First-principles data

Task: estimate the r2SCAN+rVV10 result for CdSnTe<sub>4</sub>Tl<sub>2</sub> in I-42m, No. 121.
Answer: average vibrational frequency of the thallium atoms 37 cm-1, average vibrational frequency of the cadmium atoms 89 cm-1, average vibrational frequency of the tin atoms 129 cm-1 and average vibrational frequency of the tellurium atoms 89 cm-1

Task: estimate the r2SCAN+U result for LiNi<sub>2</sub>O<sub>10</sub>P<sub>3</sub> in P2<sub>1</sub>/m, No. 11.
Answer: average vibrational frequency of the lithium atoms 314 cm-1, average vibrational frequency of the nickel atoms 212 cm-1, average vibrational frequency of the phosphorus atoms 646 cm-1 and average vibrational frequency of the oxygen atoms 537 cm-1